First-principles data

Ti5In (P4/mmm) | r²SCAN+SOC | cell volume 107.2 Å³ | number of formula units Z 1 | volume per atom 17.87 Å³
vanadium disulfide (R-3m) | rev-vdW-DF2 | cell volume (hexagonal axes, 18 atoms) 303.8 Å³ | volume per atom 16.88 Å³
Cu2ScGaO4 (P-3m1) | PBEsol | cell volume 93.74 Å³ | number of formula units Z 1
Ga3As2Sb (P2/m) | r2SCAN | cell volume 246.4 Å³ | number of atoms in the cell 12
GdFeC2 (Amm2) | r2SCAN (remark: doubtful) | cell volume 101.2 Å³ | number of atoms in the cell 8 | volume per atom 12.65 Å³
K4TeSe (P4/mmm) | r²SCAN+rVV10 | cell volume 244.8 Å³ | number of atoms in the cell 6
LiAc2TaS6 (R-3) | r2SCAN | cell volume (hexagonal axes, Z = 3) 675.0 Å³
HoNb21O54 (P2) | r2SCAN | cell volume (76 atoms) 1059 Å³